Simulation summary

Within r2SCAN meta-GGA, orthorhombic YPt5Al2 (Fmmm, #69) is found to have a cell volume V (Z = 4) of 505.6 Å³ and a volume per atom of 15.80 Å³. Within r2SCAN meta-GGA, LuPtGa5 (P4/mmm) is found to have a unit cell volume (7 atoms) of 125.0 Å³. tetragonal KGaGeSe4 (I-4, #82) was studied in r2SCAN+rVV10, where its volume of the conventional unit cell equals 414.8 Å³ and its number of atoms in the cell equals 14. Within r2SCAN+D3(BJ), triclinic ZrS2I2 (P-1, #2) is found to have a unit-cell volume (10 atoms) of 309.9 Å³ and a volume per atom of 30.99 Å³.